DFT results

1. Lu$_2$C$_3$N$_6$ [R$\bar{3}$c]: r2SCAN meta-GGA min. optical phonon freq. at Γ (imag. as negative) 51.91 cm⁻¹, average high-frequency dielectric constant 3.631, directionally averaged long-wavelength refractive index 1.906, birefringence Δn (n$_e$ − n$_o$) 0.555
2. ZrHfSe4 [C2/m]: rVV10 min. optical phonon freq. at Γ (imag. as negative) 53.80 cm⁻¹
3. YNbN2 [R-3m]: PET-OMAD-S (machine-learned potential) min. optical phonon freq. at Γ (imag. as negative) 156.6 cm⁻¹
4. In3Ga3SSe5 [Cm], +1.5% biaxial strain in the (001) plane, other dimensions held: SevenNet-0+D3(BJ) (machine-learned potential) min. optical phonon freq. at Γ (imag. as negative) 34.24 cm⁻¹